Simulation summary

Compound; Space group; Functional; Result
CuH₃IO₆·H₂O; P2₁2₁2₁; r2SCAN+rVV10; magnitude of m_s(Cu) with SOC 0.67 μ_B
CrO₆PaRa₂; Fm3̄m; r2SCAN+U; magnitude of m_s(Cr) with SOC 2.48 μ_B
AcCuIO₆; C2; r2SCAN meta-GGA; "magnitude of m_s(Cu) with SOC 0.69 μ_B; net spin magnetic moment including spin–orbit interaction 1.00 μB per formula unit"
Au₄CrZn₃; R3̄m; r2SCAN meta-GGA; magnitude of m_s(Cr) with SOC 3.70 μ_B
CoMnO₈Pa₂; I4̄; r2SCAN+U; "magnitude of m_s(Co) with SOC 2.90 μ_B; magnitude of m_s(Mn) with SOC 3.26 μ_B"
Ba₃CdO₉Pu₂; P3̄m1; r2SCAN meta-GGA; magnitude of m_s(Pu) with SOC 2.56 μ_B
Ti2CrIr; P4/mmm; r2SCAN meta-GGA; "magnitude of m_s(Ti) with SOC 0.36 μ_B; magnitude of m_s(Cr) with SOC 1.62 μ_B; net spin magnetic moment including spin–orbit interaction 0.87 μB per formula unit"
AuTiZn; P6̄m2; r2SCAN meta-GGA; magnitude of m_s(Ti) with SOC 0.82 μ_B
AcIrK₂O₆; C2/m; r2SCAN meta-GGA; magnitude of m_s(Ir) with SOC 0.64 μ_B
Co₂IrPtTi₂Zn₂; P4̄m2; r2SCAN meta-GGA; magnitude of m_s(Co) with SOC 1.41 μ_B
K₂S₆TiU₂; C2/m; r2SCAN+rVV10; "magnitude of m_s(U) with SOC 2.01 μ_B; magnitude of m_s(Ti) with SOC 0.95 μ_B; net spin magnetic moment including spin–orbit interaction 5.77 μB per formula unit"
Co₆Hf₃Si₂; Im3̄m; r2SCAN meta-GGA; "magnitude of m_s(Hf) with SOC 0.15 μ_B; magnitude of m_s(Co) with SOC 0.98 μ_B; net spin magnetic moment including spin–orbit interaction 4.53 μB per formula unit"
Cl₆In₂NpRb; R3; r2SCAN+rVV10; "magnitude of m_s(Np) with SOC 3.54 μ_B; net spin magnetic moment including spin–orbit interaction 3.88 μB per formula unit"
Am₂NbO₇Sc; Imma; r2SCAN meta-GGA; "magnitude of m_s(Am) with SOC 5.20 μ_B; net spin magnetic moment including spin–orbit interaction 11.70 μB per formula unit"
CeSnTl₂; P4/mmm; r2SCAN meta-GGA; magnitude of m_s(Ce) with SOC 1.01 μ_B
I₄PaZr; Cm; r2SCAN+rVV10; magnitude of m_s(Pa) with SOC 0.84 μ_B